{"formula": "YGaN2", "sg": "P3m1", "xc": "MACE-MPA-0 (machine-learned potential)", "average volume per atom [Å^3/atom]": 15.3}
{"formula": "CaO (calcium oxide)", "case": "at 20 GPa", "xc": "PBEsol", "calculated energy gap [eV]": 3.44, "experiment": "CaO (NaCl type, Fm-3m) at ambient pressure: band gap 7.0 eV (approximate value)"}
{"formula": "SrGaSnH", "sg": "P3m1, #156", "case": "ε_[0001] = +1.5%, uniaxial", "xc": "r2SCAN", "average Poisson strain [%]": -0.185}
{"formula": "Nb2MoRu", "sg": "P4/mmm, #123", "xc": "PET-MAD-S 1.6 (machine-learned potential)", "wavenumber of the lowest-lying optical phonon at the Brillouin zone centre (negative if imaginary) [cm^-1]": 118.4}
{"formula": "K13Fe4O17", "sg": "I4, #79", "xc": "r2SCAN+U", "average volume per atom [Å^3/atom]": 17.8}
{"formula": "Li2W2P3Cl", "sg": "R-3m, #166", "xc": "r2SCAN", "D_calc [g/cm³]": 6.90, "cohesive energy [eV per atom]": 4.56, "N(EF) [per eV per atom]": 0.27}
{"formula": "carbon in Al9Ga27N36", "xc": "HSE06 with charge correction, and PBE+U band edges corrected to HSE06", "defect level position above Ev [eV]": 1.138}
{"formula": "Zn3(SO4)2(TeO3)", "sg": "P1, #1", "xc": "r2SCAN", "average volume per atom [Å^3/atom]": 14.9}
{"formula": "Na2TiF6", "sg": "P321", "xc": "GW (G₀W₀@r2SCAN)", "calculated energy gap [eV]": 9.82}
{"formula": "SbAsS2F2", "sg": "Pmc2_1, #26", "xc": "r2SCAN+D4", "total magnetic moment per atom [μB/atom]": 0.00}
{"formula": "RaBa2Sb2", "sg": "Pnma", "xc": "r2SCAN+rVV10", "D_calc [g/cm³]": 5.54, "decomposition energy (negative if stable) [meV per atom]": 0, "cohesive energy [eV per atom]": 3.59}
{"formula": "YAu2Ge2", "sg": "P4/nmm, #129", "xc": "r2SCAN", "average volume per atom [Å^3/atom]": 20.0}
{"formula": "BaTeF6", "sg": "R-3m, #166", "xc": "HSE06", "calculated Eg (direct) [eV]": 5.18}
{"formula": "2H-MoSeS", "sg": "P63mc", "xc": "r2SCAN+D4", "E_exf [meV Å⁻²]": 21.4}
{"formula": "Ra2HfO4", "sg": "I4/mmm", "case": "start: r²SCAN", "xc": "GW (G₀W₀@r2SCAN)", "calculated energy gap [eV]": 5.04}
{"formula": "LiNi2F6", "sg": "P312, #149", "xc": "r2SCAN+U", "average volume per atom [Å^3/atom]": 10.8}